First-principles data

Compound & Space group & Method & Unit cell volume [Å³] & Number of formula units Z \\
\hline
In2GaP2As & #44 & PBEsol+D3 & 288.6 & 2 \\